BiCuSCl2 in Cmc2_1, orthorhombic by r2SCAN -> total magnetic moment 0.00 μB per formula unit
CaBi2Te2S2 in Pnma, orthorhombic by rev-vdW-DF2 -> total magnetic moment 0.00 μB per formula unit
hafnium germanide (Hf2Ge) in I4/mcm, tetragonal by r2SCAN -> total magnetic moment 0.00 μB per formula unit
Hf2GeN in P6_3/mmc, hexagonal by r2SCAN -> total magnetic moment 0.00 μB per formula unit